| crystal | space group | system | method | remark | surface energy per unit area [J m-2] |
|---|---|---|---|---|---|
| Tl2SiTe4 | Pnma | (210) surface | r2SCAN+rVV10 | - | 0.37 |
| LiRhS2(10-10) slab | P-3m1 | t_film = 6.2 Å | SCAN | doubtful: it includes the strain energy of another functional's geometry | 0.98 |
| MoNi8(411) slab | I4/mmm | NM calculation | PBEsol | - | 2.73 |
| LuNi4Cd | F-43m | (100) surface, ending in half a plane of Cd over 2 Ni | r2SCAN | - | 2.00 |
| CuSiAsS | R3m | (11-20) surface, 7.5 Å film | LDA | doubtful: it includes the strain energy of another functional's geometry | 0.77 |
| CdAl12O19 | P63/mmc | (10-11) surface | r2SCAN+rVV10 | perhaps lowered by a distortion | 2.54 |
| TmScIn(10-12) slab | P63/mmc | - | r2SCAN | - | 1.22 |
| MgPdGa(010) slab | Pnma | t_film = 8.3 Å | PET-MAD-S 1.6 (machine-learned potential) | - | 1.22 |